Computed values

compound; symmetry; functional; result
AgZnIrF6; P-31c; DFT-r2SCAN; "isochoric heat capacity (50 K) 53.1 J/(mol K); isochoric heat capacity (100 K) 104.4 J/(mol K); isochoric heat capacity (200 K) 164.7 J/(mol K); isochoric heat capacity (298 K) 191.7 J/(mol K); isochoric heat capacity (600 K) 215.1 J/(mol K); isochoric heat capacity (1000 K) 221.4 J/(mol K)"
Ta2RhS6; C2/m; r2SCAN+rVV10; "energy above hull 63 meV/atom; cohesive energy 5.52 eV/atom; states at Fermi level 0.22 per eV per atom; unenhanced Sommerfeld coefficient 4.59 mJ/(mol K²); density 6.31 g/cm³; formation energy with spin-orbit coupling -0.966 eV/atom"
InAl2N3; Cmc21; PET-OMAD-S (machine-learned potential); "lowest optical phonon at the zone centre (negative if imaginary) 126.3 cm⁻¹; mean linear thermal expansion coefficient at 300 K 3.777 10⁻⁶/K; mean Grüneisen parameter at 300 K 0.834; heat capacity at constant pressure at 300 K 101.52 J/(mol K); entropy at 298.15 K 86.46 J/(mol K)"
Ti3V2O9; C2/c; r2SCAN+U, quasi-harmonic to first order, at constant pressure, with the electrons' part, if any; heat capacity at constant pressure at 300 K by r2SCAN+U 263 J/(mol K)